CoPd2Si6 in P-3m1, No. 164; PBEsol; conventional cell volume (9 atoms): 131.1 Å³; volume per atom: 14.56 Å³
Ti2Au2C in R-3m; r2SCAN; conventional cell volume (hexagonal axes): 220.4 Å³; number of atoms in the cell: 15
Ba2ZrHfO6 in Fm-3m, No. 225; PBE; conventional cell volume: 601.9 Å³; number of atoms in the cell: 40
Sn3C2Ge in P3m1; r2SCAN; conventional cell volume (12 atoms): 246.1 Å³
chalcostibite CuSbS2 in Pnma, No. 62; PET-OMat-S+D3(BJ) (machine-learned potential); conventional cell volume (Z = 4): 320.9 Å³
CsBiMoSe5 in P1; r2SCAN; conventional cell volume (Z = 8): 2062 Å³
In5BN6 in P31m; GFN1-xTB (tight binding); conventional cell volume (12 atoms): 180.0 Å³
Li2GaBO4 in I-4, No. 82; r2SCAN; conventional cell volume (16 atoms): 142.1 Å³; volume per atom: 8.880 Å³
Nb2ZnC in P63/mmc, No. 194; r2SCAN; conventional cell volume (8 atoms): 116.2 Å³
HfNiCuIn in F-43m, No. 216; r2SCAN; conventional cell volume (16 atoms): 248.2 Å³; volume per atom: 15.51 Å³
ZrOTe in P4/nmm, No. 129; MN15; conventional cell volume: 118.9 Å³; number of formula units Z: 2
CdIn2Se4 in Aem2; MACE-MPA-0 (machine-learned potential); conventional cell volume: 856.2 Å³; number of atoms in the cell: 28
Y2CI2 in P-3m1, No. 164; r2SCAN+D3(BJ); conventional cell volume (Z = 1): 135.0 Å³
ZrZnAl2 in P4/mmm; r2SCAN; conventional cell volume (4 atoms): 66.83 Å³; volume per atom: 16.71 Å³
Sc5Zn2Sb in I4/mcm, No. 140; r2SCAN; conventional cell volume (Z = 4): 677.4 Å³
NOF3 in P-3m1, No. 164; r2SCAN+D4; conventional cell volume: 143.3 Å³; number of formula units Z: 2; volume per atom: 14.33 Å³